tetragonal Li3ScCd4 in P4/mmm; r2SCAN meta-GGA; unit cell volume: 150.6 Å³; number of atoms in the cell: 8
CsRbLi2HfSe4 in P2; DFT (PBEsol); cell volume (9 atoms): 269.0 Å³; volume per atom: 29.89 Å³
Cs2NiPdCoS4 in C2/m; r2SCAN meta-GGA; unit cell volume: 458.0 Å³; number of atoms in the cell: 18; volume per atom: 25.44 Å³
cubic SbGaO3 in Pm-3m; DFT-LDA; unit cell volume (Z = 1): 55.97 Å³
tetragonal LaAg3SnO5 in I4/mmm; r2SCAN+rVV10; unit cell volume (40 atoms): 624.0 Å³; volume per atom: 15.60 Å³
HgV2O6 in C2/m; HSE06 hybrid DFT; volume of the unit cell (18 atoms): 270.2 Å³
Ge3WO6 in C2/c; r2SCAN+rVV10; unit cell volume (80 atoms): 1217 Å³
rhombohedral In2SiS in R-3m; HSE03; cell volume (hexagonal axes): 262.2 Å³; number of formula units Z: 3
orthorhombic Cu2ZnSnS4 in Aem2; DFT (PBEsol); unit cell volume (Z = 4): 630.2 Å³
monoclinic LiNi2P2O8 in P2_1/c; PBE+U; conventional cell volume: 280.3 Å³; number of formula units Z: 2
cubic TiMo in Fd-3m; r2SCAN meta-GGA; volume of the unit cell: 254.2 Å³; number of atoms in the cell: 16
trigonal SbGa5N5As in P3m1; r2SCAN+rVV10; volume of the unit cell: 162.5 Å³; number of atoms in the cell: 12
orthorhombic SnSiO4 in Cmmm; DFT (PBE); unit cell volume: 122.4 Å³; number of formula units Z: 2
tetragonal Mn4Co5Ni in P4/mmm; r2SCAN meta-GGA; cell volume (10 atoms): 114.9 Å³
monoclinic AcBO3 in P2_1/m; r2SCAN meta-GGA; unit cell volume (10 atoms): 140.1 Å³; volume per atom: 14.01 Å³
tetragonal GaAlP2 in P-4m2; SevenNet-l3i5 (machine-learned potential); cell volume V: 83.29 Å³; number of atoms in the cell: 4